DFT results

With HSE06, we obtain for monoclinic ZrTiGaC [Pm] ((1+1) SL) a calculated E_gap of 0.00 eV. With PBEsol+DMFT, we obtain for tetragonal Fe₂AlSi [P4/mmm] ((100)-plane biaxial strain: -3.6%) a calculated E_gap of 0.00 eV. Calculations on Hf2Zr3Fe2 [C2/m] with r²SCAN yield a calculated E_gap of 0.00 eV. Calculations on RbLi2BN2 [I4/mmm] with optB88-vdW yield a calculated E_gap of 3.21 eV. Calculations on trigonal WMoAsPBr₂ [P3m1] ((2+2) SL) with r²SCAN+D3(BJ) yield a calculated E_gap of 0.00 eV. Calculations on a (112̄0)-oriented surface of trigonal BaAlSnH [P3m1] (9.1-Å-thick slab) with HSE06 yield a calculated E_gap of 0.89 eV. With r²SCAN+rVV10, we obtain for triclinic C₁₇H₁₄NOP [P1̄] a calculated E_gap of 2.87 eV. Calculations on rhombohedral Mg₂GaBiO₆ [R3] ((101̄0)-plane biaxial strain: -3%) with QSGW yield a calculated E_gap of 4.10 eV. With r²SCAN, we obtain for triclinic Bi₄Nb₂O₁₁ [P1̄] a calculated E_gap of 2.68 eV. Calculations on MgIrCoAl [F-43m] with r²SCAN yield a calculated E_gap of 0.00 eV. Calculations on hexagonal RbSrBO₃ [P6₃/mmc] with HSE06 yield a calculated E_gap of 4.84 eV. Calculations on monoclinic La₅Se₅S₂ [C2/m] with r²SCAN+rVV10 yield a calculated E_gap of 0.00 eV.